First-principles data

compound & space group & case & theory & remark & result \\
\hline
Rb3Np2PuTe6 & P-31m, no. 162 & - & r²SCAN+rVV10 & - & nearest neighbours (Pu–Te) 3.17 Å; nearest neighbours (Np–Te) 3.18 Å; nearest neighbours (Rb–Te) 3.68 Å \\
LaMg3 & P63/mmc & - & r²SCAN & - & reflectance (450 nm) 59 %; reflectance (550 nm) 66 %; reflectance (633 nm) 65 %; reflectance (650 nm) 64 % \\
Pd3Pt5Se8 & P2/m, no. 10 & temperature: 300, grain: 50 & r²SCAN & - & share of the heat-carrying phonons' scattering that is by four-phonon collisions at 300 K by the Boltzmann equation in r2SCAN 10.5 %; free path beyond which half of the heat is carried at 300 K by the Boltzmann equation in r2SCAN 158.0 nm; share of the lattice thermal conductivity in r2SCAN at 300 K that is left in grains of 50 nm 31 % \\
AlGaAs2(110) covered by Cd & - & - & r²SCAN & - & interface energy 0.642 J/m² \\
Sr2Pd21As6 & Fm-3m, no. 225 & - & r²SCAN & - & mean Bader basin volume (Sr) 16.9 Å³; mean Bader basin volume (Pd) 17.6 Å³; mean Bader basin volume (As) 13.4 Å³ \\
Ni2PtAu & P4/nmm & - & r²SCAN & - & resistivity times mean free path along worst axis 13.0 ×10⁻¹⁶ Ω m²; spin polarisation of current 60 % \\
tetragonal TlSe & I4/mcm, no. 140 & conduction electrons & HSE06 + SOC & - & Seebeck coefficient at 900 K (doping 1e+18 per cm³) -194 μV/K; Seebeck coefficient at 900 K (doping 1e+19 per cm³) -339 μV/K; Seebeck coefficient at 900 K (doping 1e+20 per cm³) -208 μV/K; Seebeck coefficient at 900 K (doping 1e+21 per cm³) -89 μV/K \\
Fr3Mn2Cl8 & C2/m, no. 12 & - & r²SCAN+U+rVV10 & - & sizes of spin moments (with spin-orbit coupling, Mn) 4.04 μB; net spin moment (with spin-orbit coupling) 9.00 μB per formula unit \\
Zr2NbPt9 & P4/mmm, no. 123 & - & r²SCAN & - & field gradient Vzz (Zr) -0.11 ×10²¹ V/m²; field gradient's asymmetry (Zr) 0.00; quadrupole coupling size (Zr) 0.477 MHz; highest NQR line (Zr) 0.143 MHz; field gradient Vzz (Nb) 2.39 ×10²¹ V/m²; field gradient's asymmetry (Nb) 0.00 \\
BaIrP & P213 & holes & HSE06 + SOC & - & Seebeck coefficient at 600 K (doping 1e+18 per cm³) 9 μV/K; Seebeck coefficient at 600 K (doping 1e+19 per cm³) 9 μV/K; Seebeck coefficient at 600 K (doping 1e+20 per cm³) 9 μV/K; Seebeck coefficient at 600 K (doping 1e+21 per cm³) 10 μV/K \\
ordered PtS1.6Se0.4 & P-3m1, no. 164 & under 1 GPa pressure & LDA & - & calculated smallest direct gap 0.578 eV \\
Sn3S4 & C2/m, no. 12 & hole carriers & HSE06 + SOC & - & Seebeck coefficient at 900 K (doping 1e+18 per cm³) 263 μV/K; Seebeck coefficient at 900 K (doping 1e+19 per cm³) 423 μV/K; Seebeck coefficient at 900 K (doping 1e+20 per cm³) 250 μV/K; Seebeck coefficient at 900 K (doping 1e+21 per cm³) 119 μV/K \\
MgO & Fm-3m, no. 225 & oxygen-site vacancy adjacent to titanium on the magnesium site & HSE06 & - & transition level above valence band (0/-1) 6.28 eV; transition level below conduction band (0/-1) 0.26 eV \\
Y3CoSi2 & Pnma, no. 62 & - & r²SCAN & metallic, and in good metals electrons carry most of the heat & bulk over shear modulus 1.65; longitudinal sound speed 5.40 km/s; transverse sound speed 3.13 km/s; mean sound speed 3.47 km/s; Debye temperature 369 K; minimum lattice thermal conductivity 0.83 W/(m K) \\
NiAu4 & I4/m, no. 87 & - & r²SCAN & - & lattice constant a 6.420 Å; lattice constant c 3.928 Å; density 17.37 g/cm³; mean distance to the nearest neighbour 2.796 Å; shortest distance between two atoms 2.796 Å \\
ordered K0.5Rb0.5CaAs0.5Sb0.5 & P4mm, no. 99 & - & HISS+SOC & - & calculated band gap 2.09 eV \\
Ba3LuB9O18 & P63/m, no. 176 & - & r²SCAN & - & electron mass (in the ab plane) 0.66 m_e; electron mass (along c) 0.40 m_e \\
Ag4InGaO8 & I-4 & - & HSE06 & - & formation energy -0.31 eV/atom \\
Ag3CuCl4 & I-42m, no. 121 & (100) plane strained biaxially by +3.6% & PBEsol & - & volume 23.5 Å³/atom \\
YAgGa & P63/mmc & - & PET-OMAD-S (machine-learned potential) & - & bulk modulus 76 GPa \\
ordered Cs0.5Rb0.5AuH3 & I-4m2, no. 119 & - & PBEsol & - & static dielectric constant 9.5 \\
ordered YAgTe1.5Se0.5 & Cm, no. 8 & - & r²SCAN+rVV10 & - & elastic constant (C44) 28.5 GPa; elastic constant (C55) 26.2 GPa; elastic constant (C66) 19.0 GPa; elastic constant (C15) -0.1 GPa; elastic constant (C25) -0.1 GPa; elastic constant (C35) -0.1 GPa \\
HfMnAu4 & P4/mmm, no. 123 & under 4 GPa pressure & rSCAN & - & net magnetic moment 0.69 μB/atom \\
NbNiPt & Pmmm & 1 + 1 superlattice & rMS-RPBEl & doubtful: it includes the strain energy of another functional's geometry & formation energy -0.52 eV/atom \\